Task: estimate the r2SCAN result for the La-Mg-Ga compound LaMg₂Ga₆ [No. 191].
Answer: R(450 nm) 59 %, R(550 nm) 56 %, R(633 nm) 56 % and R(650 nm) 57 %

Q: What does r²SCAN and HSE06 give for MgP3O9 [Cc]?
A: The low-frequency dielectric constant is 10.

Q: What does r2SCAN give for Hf₃AsN [No. 63]?
A: The computed E_g is 0.0 eV.

Q: What does r²SCAN+rVV10 give for the ordered Sn₀.₂₅Ge₀.₇₅Te(101̄1) surface [No. 160] (terminated by 2 Ge over 2 Te and, on the other side, terminated by 2 Te over Sn)?
A: The mean surface excess energy per unit area is 0.37 J/m² and the mean tensile surface stress averaged over in-plane directions is 0.1 N/m.

Task: estimate the r²SCAN+rVV10 shifted to the HSE06 gap result for (C₆H₁₀N₂)Cl₂ [No. 2].
Answer: static refractive index n(0) 1.77, optical dielectric constant 3.13, index of refraction at 589 nm 1.81, optical anisotropy Δn in the long-wavelength limit 0.257, birefringence Δn at 589 nm 0.284 and Abbe number 30

Task: estimate the r²SCAN+U result for U₂I₆Br [No. 1].
Answer: electron band mass 3.70 m0

Q: What does r2SCAN give for CdGeN₂ [No. 33]?
A: The electronic contribution to the dielectric constant from r2SCAN is 6.05.

Q: What does r²SCAN+rVV10 give for PbBi2Se4 [R-3m]?
A: The ΔE_hull is 1 meV atom⁻¹, the E_coh per atom is 3.22 eV per atom, the calculated density is 7.70 g/cc and the DFT+SOC formation energy is -0.401 eV per atom.